[HSE06 hybrid DFT] monoclinic TcPbO₄F (space group No. 12): calculated band gap = 3.31 eV